{"formula": "In0.25Ga0.75Se", "sg": "R3m, no. 160", "case": "randomly substituted solid solution", "xc": "HSE06", "gap from the valence-band maximum to the conduction-band edge at zone-boundary k = (0.5, 0, 0.5) [eV]": 1.89, "gap from the valence-band maximum to the conduction-band edge at zone-boundary k = (0, 0.5, 1) [eV]": 1.93}